| crystal | space group | system | method | remark | result |
|---|---|---|---|---|---|
| cubic BaCl2 | Fm-3m | electrons | r2SCAN + spin-orbit coupling | - | Seebeck coefficient at 300 K and a carrier concentration of 1e+18 cm⁻³ -585 μV/K; Seebeck coefficient at 300 K and a carrier concentration of 1e+19 cm⁻³ -388 μV/K; Seebeck coefficient at 300 K and a carrier concentration of 1e+20 cm⁻³ -199 μV/K; Seebeck coefficient at 300 K and a carrier concentration of 1e+21 cm⁻³ -66 μV/K |
| K2OHBr | P2_1/m, no. 11 | electron carriers | r2SCAN + spin-orbit coupling | - | Seebeck coefficient at 300 K and a carrier concentration of 1e+18 cm⁻³ -385 μV/K; Seebeck coefficient at 300 K and a carrier concentration of 1e+19 cm⁻³ -196 μV/K; Seebeck coefficient at 300 K and a carrier concentration of 1e+20 cm⁻³ -60 μV/K |
| zircon-type HoAsO4 | - | electron carriers | HSE | - | Seebeck coefficient at 300 K and a carrier concentration of 1e+18 cm⁻³ -388 μV/K; Seebeck coefficient at 300 K and a carrier concentration of 1e+19 cm⁻³ -199 μV/K; Seebeck coefficient at 300 K and a carrier concentration of 1e+20 cm⁻³ -62 μV/K |
| CsVO3 | Pbcm | electrons | HSE06 + spin-orbit coupling | The electrons are so heavy that they may hop rather than move in bands, which the calculation assumes | Seebeck coefficient at 300 K and a carrier concentration of 1e+18 cm⁻³ -761 μV/K; Seebeck coefficient at 300 K and a carrier concentration of 1e+19 cm⁻³ -563 μV/K; Seebeck coefficient at 300 K and a carrier concentration of 1e+20 cm⁻³ -366 μV/K; Seebeck coefficient at 300 K and a carrier concentration of 1e+21 cm⁻³ -176 μV/K |
| SeS2 | C2, no. 5 | valence-band holes | HSE06 + spin-orbit coupling | - | Seebeck coefficient at 300 K and a carrier concentration of 1e+18 cm⁻³ 538 μV/K; Seebeck coefficient at 300 K and a carrier concentration of 1e+19 cm⁻³ 341 μV/K; Seebeck coefficient at 300 K and a carrier concentration of 1e+20 cm⁻³ 156 μV/K; Seebeck coefficient at 300 K and a carrier concentration of 1e+21 cm⁻³ 50 μV/K |
| Sr3SeO6 | P21/c | holes | HSE06 + spin-orbit coupling | The holes are so heavy that they may hop rather than move in bands, which the calculation assumes | Seebeck coefficient at 300 K and a carrier concentration of 1e+18 cm⁻³ 780 μV/K; Seebeck coefficient at 300 K and a carrier concentration of 1e+19 cm⁻³ 582 μV/K; Seebeck coefficient at 300 K and a carrier concentration of 1e+20 cm⁻³ 384 μV/K; Seebeck coefficient at 300 K and a carrier concentration of 1e+21 cm⁻³ 191 μV/K |
| high-temperature GeS2 | - | valence-band holes | HSE | - | Seebeck coefficient at 300 K and a carrier concentration of 1e+18 cm⁻³ 620 μV/K; Seebeck coefficient at 300 K and a carrier concentration of 1e+19 cm⁻³ 422 μV/K; Seebeck coefficient at 300 K and a carrier concentration of 1e+20 cm⁻³ 228 μV/K |
| Bi2Pt3S2 | I2_13, no. 199 | electron carriers | r2SCAN + spin-orbit coupling | The undoped crystal's own electrons and holes change the coefficient by 10 μV/K or more up to 10²¹ per cm³ at 300 K, up to 10²¹ at 600 K and up to 10²¹ at 900 K, and the second set's often at heavier doping and lower temperature too. Those values hang on the overlap, and on giving electrons and holes the same relaxation time. r2SCAN can close a real gap | Seebeck coefficient at 300 K and a carrier concentration of 1e+18 cm⁻³ -11 μV/K; Seebeck coefficient at 300 K and a carrier concentration of 1e+19 cm⁻³ -11 μV/K; Seebeck coefficient at 300 K and a carrier concentration of 1e+20 cm⁻³ -11 μV/K; Seebeck coefficient at 300 K and a carrier concentration of 1e+21 cm⁻³ -6 μV/K |
| chalcopyrite-type ZnGeP2 | - | electron carriers | HSE06 + spin-orbit coupling | - | Seebeck coefficient at 300 K and a carrier concentration of 1e+18 cm⁻³ -488 μV/K; Seebeck coefficient at 300 K and a carrier concentration of 1e+19 cm⁻³ -293 μV/K; Seebeck coefficient at 300 K and a carrier concentration of 1e+20 cm⁻³ -121 μV/K; Seebeck coefficient at 300 K and a carrier concentration of 1e+21 cm⁻³ -58 μV/K |
| CuLuO2 | R-3m, no. 166 | electron carriers | r2SCAN + spin-orbit coupling | - | Seebeck coefficient at 300 K and a carrier concentration of 1e+18 cm⁻³ -452 μV/K; Seebeck coefficient at 300 K and a carrier concentration of 1e+19 cm⁻³ -258 μV/K; Seebeck coefficient at 300 K and a carrier concentration of 1e+20 cm⁻³ -99 μV/K; Seebeck coefficient at 300 K and a carrier concentration of 1e+21 cm⁻³ -56 μV/K |
| CuAu-ordered InCuS2 | P-4m2, no. 115 | electron carriers | r2SCAN + spin-orbit coupling | The undoped crystal's own electrons and holes change the coefficient by 10 μV/K or more up to 10¹⁸ per cm³ at 600 K and up to 10¹⁹ at 900 K, and the second set's often at heavier doping and lower temperature too. Those values hang on the gap, and on giving electrons and holes the same relaxation time. r2SCAN usually makes a gap too narrow. HSE06 gives these bands a gap of 1.12 eV | Seebeck coefficient at 300 K and a carrier concentration of 1e+18 cm⁻³ -195 μV/K; Seebeck coefficient at 300 K and a carrier concentration of 1e+19 cm⁻³ -70 μV/K; Seebeck coefficient at 300 K and a carrier concentration of 1e+20 cm⁻³ -26 μV/K |
| Ca3P2 | C2/m, no. 12 | valence-band holes | r2SCAN + spin-orbit coupling | - | Seebeck coefficient at 300 K and a carrier concentration of 1e+18 cm⁻³ 616 μV/K; Seebeck coefficient at 300 K and a carrier concentration of 1e+19 cm⁻³ 418 μV/K; Seebeck coefficient at 300 K and a carrier concentration of 1e+20 cm⁻³ 223 μV/K |
| ordered Cd0.5Zn0.5SiP2 | I-4, no. 82 | electron carriers | r2SCAN + spin-orbit coupling | - | Seebeck coefficient at 300 K and a carrier concentration of 1e+18 cm⁻³ -429 μV/K; Seebeck coefficient at 300 K and a carrier concentration of 1e+19 cm⁻³ -244 μV/K; Seebeck coefficient at 300 K and a carrier concentration of 1e+20 cm⁻³ -125 μV/K; Seebeck coefficient at 300 K and a carrier concentration of 1e+21 cm⁻³ -38 μV/K |
| ordered CuInTe0.5S1.5 | C2, no. 5 | electron carriers | r2SCAN + spin-orbit coupling | The undoped crystal's own electrons and holes change the coefficient by 10 μV/K or more up to 10¹⁸ per cm³ at 600 K and up to 10¹⁹ at 900 K, and the second set's often at heavier doping and lower temperature too. Those values hang on the gap, and on giving electrons and holes the same relaxation time. r2SCAN usually makes a gap too narrow. HSE06 gives these bands a gap of 1.01 eV | Seebeck coefficient at 300 K and a carrier concentration of 1e+18 cm⁻³ -184 μV/K; Seebeck coefficient at 300 K and a carrier concentration of 1e+19 cm⁻³ -64 μV/K; Seebeck coefficient at 300 K and a carrier concentration of 1e+20 cm⁻³ -24 μV/K |
| TaIrO4 | I4_1md, no. 109 | valence-band holes | HSE06 + spin-orbit coupling | - | Seebeck coefficient at 300 K and a carrier concentration of 1e+18 cm⁻³ 612 μV/K; Seebeck coefficient at 300 K and a carrier concentration of 1e+19 cm⁻³ 414 μV/K; Seebeck coefficient at 300 K and a carrier concentration of 1e+20 cm⁻³ 224 μV/K; Seebeck coefficient at 300 K and a carrier concentration of 1e+21 cm⁻³ 78 μV/K |
| α-Bi2Rh | - | valence-band holes | HSE06 + spin-orbit coupling | - | Seebeck coefficient at 300 K and a carrier concentration of 1e+18 cm⁻³ 35 μV/K; Seebeck coefficient at 300 K and a carrier concentration of 1e+19 cm⁻³ 42 μV/K; Seebeck coefficient at 300 K and a carrier concentration of 1e+20 cm⁻³ 82 μV/K; Seebeck coefficient at 300 K and a carrier concentration of 1e+21 cm⁻³ 54 μV/K |
| Al2GeSe | I-42d, no. 122 | valence-band holes | HSE06 + spin-orbit coupling | - | Seebeck coefficient at 300 K and a carrier concentration of 1e+18 cm⁻³ 621 μV/K; Seebeck coefficient at 300 K and a carrier concentration of 1e+19 cm⁻³ 423 μV/K; Seebeck coefficient at 300 K and a carrier concentration of 1e+20 cm⁻³ 234 μV/K; Seebeck coefficient at 300 K and a carrier concentration of 1e+21 cm⁻³ 78 μV/K |
| Li2CeN2 | P-3m1 | electrons | r2SCAN + spin-orbit coupling | The undoped crystal's own electrons and holes change the coefficient by 10 μV/K or more up to 10¹⁹ per cm³ at 900 K, and the second set's often at heavier doping and lower temperature too. Those values hang on the gap, and on giving electrons and holes the same relaxation time. r2SCAN usually makes a gap too narrow. HSE06 gives these bands a gap of 2.68 eV; The electrons are so heavy that they may hop rather than move in bands, which the calculation assumes | Seebeck coefficient at 300 K and a carrier concentration of 1e+18 cm⁻³ -823 μV/K; Seebeck coefficient at 300 K and a carrier concentration of 1e+19 cm⁻³ -624 μV/K; Seebeck coefficient at 300 K and a carrier concentration of 1e+20 cm⁻³ -426 μV/K; Seebeck coefficient at 300 K and a carrier concentration of 1e+21 cm⁻³ -228 μV/K |
| Bi2Ca2O2Se3 | C2/m, no. 12 | valence-band holes | r2SCAN + spin-orbit coupling | The undoped crystal's own electrons and holes change the coefficient by 10 μV/K or more up to 10¹⁸ per cm³ at 900 K, and the second set's often at heavier doping and lower temperature too. Those values hang on the gap, and on giving electrons and holes the same relaxation time. r2SCAN usually makes a gap too narrow. HSE06 gives these bands a gap of 0.97 eV | Seebeck coefficient at 300 K and a carrier concentration of 1e+18 cm⁻³ 379 μV/K; Seebeck coefficient at 300 K and a carrier concentration of 1e+19 cm⁻³ 193 μV/K; Seebeck coefficient at 300 K and a carrier concentration of 1e+20 cm⁻³ 81 μV/K; Seebeck coefficient at 300 K and a carrier concentration of 1e+21 cm⁻³ 30 μV/K |
| Ca4MgSi2N6 | Fddd | electrons | r2SCAN + spin-orbit coupling | - | Seebeck coefficient at 300 K and a carrier concentration of 1e+18 cm⁻³ -456 μV/K; Seebeck coefficient at 300 K and a carrier concentration of 1e+19 cm⁻³ -278 μV/K; Seebeck coefficient at 300 K and a carrier concentration of 1e+20 cm⁻³ -158 μV/K; Seebeck coefficient at 300 K and a carrier concentration of 1e+21 cm⁻³ -52 μV/K |
| CeLi2P2 | P-3m1, no. 164 | electron carriers | r2SCAN + spin-orbit coupling | The undoped crystal's own electrons and holes change the coefficient by 10 μV/K or more up to 10¹⁹ per cm³ at 600 K and up to 10²¹ at 900 K, and the second set's often at heavier doping and lower temperature too. Those values, of which some even have their sign reversed, hang on the gap, and on giving electrons and holes the same relaxation time. r2SCAN usually makes a gap too narrow. HSE06 gives these bands a gap of 1.36 eV; The electrons are so heavy that they may hop rather than move in bands, which the calculation assumes | Seebeck coefficient at 300 K and a carrier concentration of 1e+18 cm⁻³ -890 μV/K; Seebeck coefficient at 300 K and a carrier concentration of 1e+19 cm⁻³ -692 μV/K; Seebeck coefficient at 300 K and a carrier concentration of 1e+20 cm⁻³ -493 μV/K; Seebeck coefficient at 300 K and a carrier concentration of 1e+21 cm⁻³ -297 μV/K |
| MgGe2Se3 | Immm, no. 71 | valence-band holes | HSE06 + spin-orbit coupling | - | Seebeck coefficient at 300 K and a carrier concentration of 1e+18 cm⁻³ 379 μV/K; Seebeck coefficient at 300 K and a carrier concentration of 1e+19 cm⁻³ 190 μV/K; Seebeck coefficient at 300 K and a carrier concentration of 1e+20 cm⁻³ 60 μV/K |
| Ga2Ge2O7 | P2_1/c, no. 14 | valence-band holes | r2SCAN + spin-orbit coupling | - | Seebeck coefficient at 300 K and a carrier concentration of 1e+18 cm⁻³ 780 μV/K; Seebeck coefficient at 300 K and a carrier concentration of 1e+19 cm⁻³ 582 μV/K; Seebeck coefficient at 300 K and a carrier concentration of 1e+20 cm⁻³ 384 μV/K; Seebeck coefficient at 300 K and a carrier concentration of 1e+21 cm⁻³ 191 μV/K |
| Cs3SiF7 | P4/mbm | holes | r2SCAN + spin-orbit coupling | - | Seebeck coefficient at 300 K and a carrier concentration of 1e+18 cm⁻³ 798 μV/K; Seebeck coefficient at 300 K and a carrier concentration of 1e+19 cm⁻³ 600 μV/K; Seebeck coefficient at 300 K and a carrier concentration of 1e+20 cm⁻³ 401 μV/K; Seebeck coefficient at 300 K and a carrier concentration of 1e+21 cm⁻³ 199 μV/K |